Calculated properties

PET-OMAD-S (machine-learned potential) run on MgCu2S2 [P-3m1] finished: cell volume = 75.32 Å³, number of formula units Z = 1